{"compound": "rhombohedral PbSnSSe", "space_group": "#160", "system": "under biaxial strain of +2.4% in the (0001) plane", "method": "HSE06", "remark": "doubtful: the cells may differ in a second way, such as a distortion that only some of them made, so their differences needn't come from the stated change", "calculated band gap Eg [eV]": 0.3}
{"compound": "orthorhombic Ba6Ag2Zn", "space_group": "#69", "method": "r²SCAN+rVV10", "shortest Ba–Ag bond length [Å]": 3.45, "shortest Ba–Zn bond length [Å]": 3.47}
{"compound": "tetragonal CaAuBi2", "space_group": "#139", "method": "r²SCAN+rVV10", "occupation n_5d per Au atom": 9.8, "band center ε_5d − EF of occupied Au states [eV]": -4.62, "occupation n_6s per Bi atom": 1.9, "band center ε_6s − EF of occupied Bi states [eV]": -11.01, "occupation n_6p per Bi atom": 3.7, "band center ε_6p − EF of occupied Bi states [eV]": -2.72}
{"compound": "Sr3BiAlO6", "space_group": "P21/c", "system": "(010) surface, ending in O over SrBi, from the bulk band edges", "method": "r2SCAN", "surface IP [eV]": 3.1}